We ran r2SCAN+rVV10 on single-layer MoTe2 covered by BaF2(110) (remark: this method missed its lab check) and found that its total (electronic + ionic) out-of-plane dielectric constant of the film is 7.39.
We ran r2SCAN+rVV10 on Pnma YF3(010) on Fm-3m TiC(100) (remark: this method missed its lab check) and found that its total (electronic + ionic) out-of-plane dielectric constant of the film is 8.95.
When Ru(0001) covered by Ca(OH)2(0001) is calculated with r2SCAN+rVV10 (remark: this method missed its lab check), the total (electronic + ionic) out-of-plane dielectric constant of the film is 4.31.
When NiAl(110) covered by PbZrO3(001) (distorted by relaxation) is calculated with r2SCAN+rVV10 (remark: it rests on a soft mode; this method missed its lab check), the total (electronic + ionic) out-of-plane dielectric constant of the film is 91.4.